Simulation summary

When Lu3Cr2F15 [R-3m] is calculated with r²SCAN+U, the average volume per atom is 17.0 Å³/atom.
When NaAuHfF6 [P-6] is calculated with DFT-r2SCAN, the average volume per atom is 12.0 Å³/atom.